Calculated properties

| compound | space group | case | theory | remark | formation energy [eV atom⁻¹] | experimental value |
|---|---|---|---|---|---|---|
| cubic Br<sub>4</sub>Ti | - | - | vdW-DF-cx | - | -1.2 | formation enthalpy = -619.7 kJ/mol (298 K) |
| Al<sub>3</sub>AsInSb<sub>3</sub> | #160 | - | PBEsol+SOC | doubtful: it includes the strain energy of another functional's geometry | -0.1 | - |
| AuMgPtTa | #99 | (3,3) superlattice | HSE06 hybrid DFT | doubtful: it includes the strain energy of another functional's geometry | -0.5 | - |
| Hf3NiSi3 | C2/m | - | r2SCAN meta-GGA | - | -0.9 | - |
| AsCu<sub>4</sub>KS<sub>4</sub> | #4 | - | r2SCAN meta-GGA | - | -0.5 | - |
| Ba12MgAg6 | Im-3 | - | r2SCAN meta-GGA | - | -0.2 | - |
| UFe4Si4 | I4/m | - | DFT-LDA | not the ground state; doubtful: it includes the strain energy of another functional's geometry | -0.4 | - |
| Li<sub>3</sub>NbO<sub>4</sub> | #121 | - | MACE-MPA-0+D3(BJ) (machine-learned potential) | - | -2.5 | - |
| Bi<sub>2</sub>O<sub>6</sub>PdSr | #146 | - | r2SCAN meta-GGA | - | -1.4 | - |
| CaCu<sub>2</sub>F<sub>6</sub> | #139 | - | r²SCAN+U | - | -2.6 | - |
| Cu<sub>3</sub>HfZr | #63 | - | DFT (PBEsol) | - | -0.1 | - |
| HMoNa<sub>3</sub>O<sub>5</sub> | #62 | - | HSE06 hybrid DFT | - | -1.8 | - |
| GaMg<sub>4</sub>Zn<sub>3</sub> | #123 | - | r²SCAN+SOC | - | -0.1 | - |
| Cu<sub>2</sub>PbS<sub>4</sub>Si | #154 | - | r2SCAN meta-GGA | - | -0.6 | - |
| Al<sub>2</sub>MgSr | #160 | - | DFT (PBEsol) | - | -0.1 | - |
| LiNbO3-type ZnTiO3 | R3c | - | HSE06 hybrid DFT | - | -2.5 | ZnTiO3 (R-3): formation enthalpy = -309.1 kcal/mol (298 K) |